First-principles data

DFT (r2SCAN) gives Ta4AlC3 (tantalum aluminum carbide) [P63/mmc] (evaluated at temperature T = 300 K) (remark: metallic, and in good metals electrons carry most of the heat; the lattice part leaves out scattering by electrons, so may be too high) an electronic thermal conductivity from the Wiedemann–Franz law at 300 K of 15 W/m-K, an a-axis phonon thermal conductivity κ_ph of 50 W/m-K, a LTC along the b-axis of 50 W/m-K and a lattice thermal conductivity κ_l in the c direction of 12 W/m-K. As measured, Ta4AlC3 (P63/mmc) has a thermal conductivity of 38.4 W/(m K) (β, ceramic) and a thermal conductivity of 19 W/(m K) (298 K, lattice part, Wiedemann-Franz electronic part subtracted).